First-principles data

crystal; symmetry; theory; result; experiment
Ce4Si3S12; R3c; HSE06 hybrid DFT; computed energy gap 3.00 eV; band gap = 2.38 eV (trigonal)
Li4(OH)3Cl; P21/m, No. 11; r2SCAN meta-GGA; "11 component of the elastic stiffness tensor in Voigt notation 55.0 GPa; 12 component of the elastic stiffness tensor in Voigt notation 16.3 GPa; 13 component of the elastic stiffness tensor in Voigt notation 18.3 GPa; 22 component of the elastic stiffness tensor in Voigt notation 39.9 GPa; 23 component of the elastic stiffness tensor in Voigt notation 14.3 GPa; 33 component of the elastic stiffness tensor in Voigt notation 40.6 GPa"; -